Q: What does DFT-r2SCAN give for tetragonal HoNi₂Ge₂ (I4/mmm)?
A: The imaginary permittivity ε″ at 633 nm is 9.7.